crystal, space group, functional, result
Sr3Pd2Cu, "Pnma, #62", r2SCAN, "unscreened plasma frequency 2.11 eV; rms Fermi velocity ⟨v_F²⟩^(1/2) 3.00 ×10⁵ m/s; figure of merit ρ0λ 35.8 ×10⁻¹⁶ Ω m²; ωp,min 2.05 eV; largest intraband plasma frequency 2.20 eV; figure of merit ρλ along the optimal transport axis 32.7 ×10⁻¹⁶ Ω m²"
BiRh2Se2, "P21/m, #11", r2SCAN, "unscreened plasma frequency 3.01 eV; rms Fermi velocity ⟨v_F²⟩^(1/2) 3.79 ×10⁵ m/s; figure of merit ρ0λ 22.7 ×10⁻¹⁶ Ω m²; ωp,min 2.06 eV; largest intraband plasma frequency 3.81 eV; figure of merit ρλ along the optimal transport axis 14.6 ×10⁻¹⁶ Ω m²"
MnTi3(PO4)6, "R3, #146", r2SCAN+U, "unscreened plasma frequency 0.28 eV; rms Fermi velocity ⟨v_F²⟩^(1/2) 0.46 ×10⁵ m/s; figure of merit ρ0λ 313 ×10⁻¹⁶ Ω m²; ωp,min 0.27 eV; largest intraband plasma frequency 0.28 eV; figure of merit ρλ along the optimal transport axis 305 ×10⁻¹⁶ Ω m²"
MgIr4ZnGa2, "P4/mmm, #123", r2SCAN, "unscreened plasma frequency 6.59 eV; rms Fermi velocity ⟨v_F²⟩^(1/2) 10.4 ×10⁵ m/s; figure of merit ρ0λ 11.9 ×10⁻¹⁶ Ω m²; ωp,min 6.16 eV; largest intraband plasma frequency 6.79 eV; figure of merit ρλ along the optimal transport axis 11.2 ×10⁻¹⁶ Ω m²"
Ti5TaIr6, Immm, r2SCAN, "unscreened plasma frequency 3.52 eV; rms Fermi velocity ⟨v_F²⟩^(1/2) 3.52 ×10⁵ m/s; figure of merit ρ0λ 17.3 ×10⁻¹⁶ Ω m²; ωp,min 3.46 eV; largest intraband plasma frequency 3.56 eV; figure of merit ρλ along the optimal transport axis 15.0 ×10⁻¹⁶ Ω m²"
La2Pd3Al9, "Cmcm, #63", r2SCAN, "unscreened plasma frequency 2.16 eV; rms Fermi velocity ⟨v_F²⟩^(1/2) 2.85 ×10⁵ m/s; figure of merit ρ0λ 33.0 ×10⁻¹⁶ Ω m²; ωp,min 1.78 eV; largest intraband plasma frequency 2.74 eV; figure of merit ρλ along the optimal transport axis 21.0 ×10⁻¹⁶ Ω m²"
AgNi5Te8, F-43m, r2SCAN, unscreened plasma frequency 3.37 eV; rms Fermi velocity ⟨v_F²⟩^(1/2) 3.99 ×10⁵ m/s; figure of merit ρ0λ 19.6 ×10⁻¹⁶ Ω m²
Sc2SiSe, "P4/mmm, #123", r2SCAN, "unscreened plasma frequency 2.87 eV; rms Fermi velocity ⟨v_F²⟩^(1/2) 5.34 ×10⁵ m/s; figure of merit ρ0λ 34.8 ×10⁻¹⁶ Ω m²; ωp,min 2.72 eV; largest intraband plasma frequency 3.15 eV; figure of merit ρλ along the optimal transport axis 33.2 ×10⁻¹⁶ Ω m²"